- Hf2TcAl [P4/mmm], (001) surface: r2SCAN meta-GGA (remark: on the Hf side of (001), next to Hf) kinetic barrier to dissociative adsorption of CH4 gas with the r2SCAN meta-GGA 0.869 eV, ETS(CH4 dissociation, r²SCAN) 0.87 eV
- Ga29Mn6 [P-1, triclinic], (01-1) surface: r2SCAN meta-GGA (remark: on the first side of (01−1), next to Mn) kinetic barrier to dissociative adsorption of CH4 gas with the r2SCAN meta-GGA 0.877 eV, ETS(CH4 dissociation, r²SCAN) 0.88 eV